DFT results

| crystal | space group | method | unit cell volume (hexagonal axes, 30 atoms) [Å³] |
|---|---|---|---|
| Zn5Se2Te3 | R3m | Stillinger-Weber (force field) | 782.6 |